Simulation summary

compound	symmetry	functional	result
Na2PuSnTe4	P2/m	r²SCAN+rVV10	first-neighbor distance r(Sn–Te) 3.08 angstrom; first-neighbor distance r(Pu–Te) 3.12 angstrom; first-neighbor distance r(Na–Te) 3.20 angstrom
CaLaY2	R-3m	r²SCAN	first-neighbor distance r(La–Y) 3.64 angstrom; nearest-neighbour Ca–Ca distance 3.70 angstrom
Ca2PdO4	Pbam	r²SCAN	first-neighbor distance r(Pd–O) 2.01 angstrom; first-neighbor distance r(Ca–O) 2.29 angstrom
La3CoAg2	Cmmm	r²SCAN	first-neighbor distance r(La–Co) 2.58 angstrom; nearest-neighbour Ag–Ag distance 2.96 angstrom